Calculated properties

Al₃PtTiW [Amm2], uniaxial strain ε = -3% along [010]
functional: PBEsol+DMFT
largest lasting moment of a d shell in the paramagnet: 0.104 μB
largest instantaneous moment of a d shell: 1.600 μB
mass enhancement of the quasiparticles: 1.079

CrF₂MnO₂ [Cmmm]
functional: PBEsol+DMFT
largest lasting moment of a d shell in the paramagnet: 3.936 μB
largest instantaneous moment of a d shell: 3.997 μB

Cl₃CoIMn [P1]
functional: PBEsol+DMFT
remark: not the ground state
largest lasting moment of a d shell in the paramagnet: 4.838 μB
largest instantaneous moment of a d shell: 4.854 μB

Cr₃Mn₂Mo₂Ru [Pmmm], 3 GPa
functional: PBEsol+DMFT
largest lasting moment of a d shell in the paramagnet: 2.732 μB
largest instantaneous moment of a d shell: 3.132 μB

FeGa₂Ir₃ [P4/mmm], +1% equibiaxial strain in (110)
functional: PBEsol+DMFT
largest lasting moment of a d shell in the paramagnet: 2.872 μB
largest instantaneous moment of a d shell: 3.022 μB

AuPt₅ [P4/mmm], Ni_Pt center (site 3 of 3), x_Ni = 5%
functional: PBEsol+DMFT
largest lasting moment of a d shell in the paramagnet: 0.602 μB
largest instantaneous moment of a d shell: 1.033 μB

Cu₄GaMnSnZn [P4/mmm]
functional: PBEsol+DMFT
largest lasting moment of a d shell in the paramagnet: 3.322 μB
largest instantaneous moment of a d shell: 3.481 μB

CoGaMnRh(110) surface [F-43m], 6.2-Å-thick slab
functional: PBEsol+DMFT
largest lasting moment of a d shell in the paramagnet: 3.834 μB
largest instantaneous moment of a d shell: 3.945 μB

silver nickelate (AgNiO₂) [C2/c], (001)-oriented surface, 9.9-Å-thick slab
functional: PBEsol+DMFT
largest lasting moment of a d shell in the paramagnet: 1.165 μB
largest instantaneous moment of a d shell: 1.541 μB

CuF₅Hg [C2/m]
functional: PBEsol+DMFT
largest lasting moment of a d shell in the paramagnet: 1.840 μB
largest instantaneous moment of a d shell: 1.879 μB

MgLaPd2Ge2, (10-10) film, about 8 Å thick (on the ordered crystal's own axes), with Ag for the outermost Pd
functional: PBEsol+DMFT
largest lasting moment of a d shell in the paramagnet: 0.025 μB
largest instantaneous moment of a d shell: 0.711 μB
mass enhancement of the quasiparticles: 1.003

MgNi [R-3m]
functional: PBEsol+DMFT
largest lasting moment of a d shell in the paramagnet: 0.121 μB
largest instantaneous moment of a d shell: 0.920 μB
mass enhancement of the quasiparticles: 1.407